r²SCAN run on rhombohedral C1 Nb1 Ti1 (R3̄m) finished: shortest Ti–C distance = 2.10 Å, shortest Nb–C distance = 2.19 Å
r²SCAN run on rhombohedral As2 C3 Zr5 (R3̄m) finished: occupation n_4d per Zr atom = 2.9, occupation n_2p per C atom = 3.3, C 2p-band center vs. E_F (occupied states) = -2.96 eV, occupation n_4s per As atom = 1.5, As 4s-band center vs. E_F (occupied states) = -10.96 eV, occupation n_4p per As atom = 3.8
HSE06 run on C22H36F8I2N2O2 (P-1) finished: magnitude of the largest N magnetic moment within atomic spheres = 0.25 Bohr magnetons, magnitude of the largest O magnetic moment within atomic spheres = 0.23 Bohr magnetons
r²SCAN+rVV10 run on C10H6Ag2N10O6 (C2/c) finished: splitting of the top two valence bands = 0.00 eV